Calculated properties

Ca$_{2}$Ge$_{7}$O$_{16}$ (100) [P$\bar{4}$b2, no. 117], O-terminated, with O and Ge beneath
functional: DFT (r2SCAN)
occupied surface-state energy relative to the VBM: 1.48 eV
azimuthally averaged tensile surface stress: -0.7 N/m

Hf3ZrFe4 [P4/mmm]
functional: DFT (r2SCAN)
Fermi-level density of states g(E$_{F}$) in the presence of SOC: 0.33 per eV per atom
SOC-corrected cohesive energy: 5.37 eV/atom

Sc$_{5}$Ge$_{2}$Bi [I4/mcm, no. 140]
functional: DFT (r2SCAN)
bulk resistivity times mean free path along the axis where the product is largest: 35.6 ×10⁻¹⁶ Ω m²
current spin polarisation P: 34 %

Ba$_{3}$Rh$_{2}$O$_{9}$ [R$\bar{3}$c, no. 167], 300 K
functional: DFT (r2SCAN)
κ$_{L}$ along a in a single 100 nm grain: 1.8 W m-1 K-1
lattice thermal conductivity κ$_{L}$ of an individual 100 nm crystallite along the b axis: 1.8 W m-1 K-1
intragrain lattice thermal conductivity along c for a grain size of 100 nm: 1.8 W m-1 K-1

C11H12FAtN4O3 [P1]
functional: optB86b-vdW
hole effective mass (harmonic mean over directions): 2.464 m0

EuHfS$_{3}$ [Pnma, no. 62]
functional: DFT (r2SCAN)
remark: without LO-TO splitting
maximum zone-center phonon frequency (no LO-TO splitting): 411 cm⁻¹

Tc(SO$_{4}$)$_{2}$ [C2/c, no. 15]
functional: r2SCAN+rVV10
effective hole mass along a direction tilted 2° from the c axis: 8.5 m0

alpha-Bi2O3 [P21/c]
functional: r2SCAN+D3
formation energy: -1.32 eV/atom
experiment: formation enthalpy = -573.9 kJ/mol